First-principles data

PBE gives B2 ScPt [Pm-3m] a volume of the conventional unit cell (Z = 1) of 36.02 Å³.